Simulation summary

compound & symmetry & system & measured & theory & work function φ [eV] \\
\hline
(102) BaCu$_2$Si$_2$ surface & I4/mmm & - & - & r²SCAN & 2.94 \\
(10$\bar{1}$0) Ru$_7$Ta surface & P$\bar{6}$m2 & terminated by 2 Ru over 2 Ru and TaRu & - & r²SCAN & 4.75 \\
(110) beta-Ca surface & - & - & Ca (Fm-3m): work function 2.8 eV (polycrystal, averaged literature data) & r²SCAN & 2.89 \\
(110) CaO$_4$Pd$_3$ surface & Pm$\bar{3}$n & terminated by a half layer of CaO$_2$ over Pd & - & r²SCAN & 4.29 \\